{"compound": "Ti2CuGa5 intermetallic", "space_group": "#123", "method": "r2SCAN", "unit cell volume [Å³]": 117.8, "number of atoms in the cell": 8}